Compound & Theory & Remark & Vibrational contribution to the thermal conductivity at 300 K [W/(m K)] \\
\hline
amorphous Fe77Si12Zr11 & r²SCAN & a learned potential made the glass; this method failed its lab check & 0.78 \\
a-Co-Hf-B (16 at.% Hf and 14 at.% B, balance Co) & r²SCAN & a learned potential made the glass; this method failed its lab check & 0.62 \\
a-Fe-P-Ni (25 at.% P and 15 at.% Ni, balance Fe) & r²SCAN & a learned potential made the glass; this method failed its lab check & 0.82 \\
a-Fe-Co-Ta (34 at.% Co and 12 at.% Ta, balance Fe) & r²SCAN & a learned potential made the glass; this method failed its lab check & 0.75 \\